NiO₈Rb₆Si₂ (No. 2) by r²SCAN+U shifted to the HSE06 gap -> zero-frequency electronic refractive index 1.61, high-frequency dielectric constant 2.61, 589 nm refractive index 1.63, long-wavelength birefringence 0.056, Δn at 589 nm 0.064, νd 47
F₈ThZr (No. 14) by r²SCAN shifted to the HSE06 gap -> zero-frequency electronic refractive index 1.55, high-frequency dielectric constant 2.42, 589 nm refractive index 1.57, long-wavelength birefringence 0.019, Δn at 589 nm 0.020, νd 80
Br₃Gd₅O₁₀Se₂ (No. 12) by r²SCAN shifted to the HSE06 gap -> zero-frequency electronic refractive index 1.97, high-frequency dielectric constant 3.90, 589 nm refractive index 2.01, long-wavelength birefringence 0.091, Δn at 589 nm 0.097, νd 36
Cu₂PbS₄Si (No. 154) by r²SCAN shifted to the HSE06 gap -> zero-frequency electronic refractive index 2.71, high-frequency dielectric constant 7.37, 589 nm refractive index 2.95, long-wavelength birefringence 0.051, Δn at 589 nm 0.061, direct optical absorption onset E_onset at 1 μm⁻¹ 2.60 eV